Simulation summary

* orthorhombic CaLaPtZn (Amm2, orthorhombic): r2SCAN meta-GGA field gradient Vzz (Ca) 1.25 ×10²¹ V/m², field gradient's asymmetry (Ca) 0.85, quadrupole coupling size (Ca) 1.23 MHz, highest NQR line (Ca) 0.244 MHz, field gradient Vzz (La) -5.43 ×10²¹ V/m², field gradient's asymmetry (La) 0.56
* chalcopyrite BeGeAs<sub>2</sub>, V<sub>Be</sub> center: r2SCAN with HSE06 band edges (remark: further charges may be stable) emission width at 300 K (electron capture at charge -1) 0.25 eV